tetragonal Ba$_2$PdPt$_3$Ge$_4$ (P$\bar{4}$m2) was studied in r²SCAN (remark: metallic, and in good metals electrons carry most of the heat), where its Pugh's ratio B/G equals 2.86, its speed of sound (longitudinal) equals 3.68 km s⁻¹, its sound velocity v$_T$ (shear mode) equals 1.80 km s⁻¹, its mean sound speed equals 2.02 km s⁻¹, its Debye characteristic temperature equals 218 K and its theoretical minimum κ$_L$ equals 0.53 W m⁻¹ K⁻¹.
A (4$\bar{3}$$\bar{1}$1)-oriented surface of rhombohedral LaFe$_3$IrSb$_{12}$ (R$\bar{3}$) (nonmagnetic calculation) was studied in r²SCAN (remark: may be polar), where its surface formation energy equals 1.07 J/m^2.
monoclinic NiAlW$_2$O$_8$ (P2) was studied in r2SCAN+U, where its bulk modulus K equals 201 GPa.
Within HSE06, simple cubic barium bismuthate (remark: doubtful: the cells may differ in a second way, such as a distortion that only some of them made, so their differences needn't come from the stated change) is found to have an electronic density of states near the Fermi level (within about 0.4 eV) of 0.129 states/eV per atom.
Within r²SCAN, trigonal MgSnTeO$_6$ (P$\bar{3}$1c) (600 K) is found to have a phonon thermal conductivity of 9.5 W m⁻¹ K⁻¹, a lattice thermal conductivity without isotope scattering of 9.6 W m⁻¹ K⁻¹, a lattice thermal conductivity at a grain size of 100 nm of 6.5 W m⁻¹ K⁻¹, a lattice thermal diffusivity α$_L$ of 2.8 mm²/s, an isochoric heat capacity Cv of 3.41 MJ/(m³ K) and an anharmonic phonon line width in % of frequency (heat-capacity-weighted average) of 1.7.
In3CrF6 (R-3) was studied in r2SCAN+U and HSE06, where its electronic part of the relative permittivity (ε$_{el}$) equals 5.11, its phonon contribution to the static permittivity equals 24.8, its refr. index equals 2.26, its optical anisotropy Δn equals 0.276, its sub-gap reflectivity R equals 0.149 and its α$_e$ equals 22.7 Å³ per formula unit.
Within rSCAN, the (010) surface of Sr3SSe2 (Immm) (9.2 Å film) (remark: doubtful: it includes the strain energy of another functional's geometry) is found to have a surface formation energy of 0.41 J/m^2.
Within r²SCAN, a (110)-oriented surface of niobium metal is found to have a molecular H$_2$O adsorption energy (DFT, r2SCAN) of -0.60 eV.